PET-OMat-S (machine-learned potential) predicts that orthorhombic PdSi (-2.4% uniaxial strain along [001]) has a frequency of the lowest Γ-point optical mode (negative values denote imaginary frequencies) of 77.75 cm^-1. PET-MAD-S 1.6 (machine-learned potential) gives Ta4Rh4Ga2BiSb [I-4] a frequency of the lowest Γ-point optical mode (negative values denote imaginary frequencies) of 102.4 cm^-1.